Within DFT (r2SCAN), half-Heusler NbRuSb (F$\bar{4}$3m, no. 216) is found to have a relative energy of the PbFCl-type structure of 306 meV per atom.